| Crystal | Symmetry | Method | Unit cell volume [Å³] | Number of formula units Z |
|---|---|---|---|---|
| tetragonal TaTiSi | I4/mmm, #139 | GAM | 190.9 | 4 |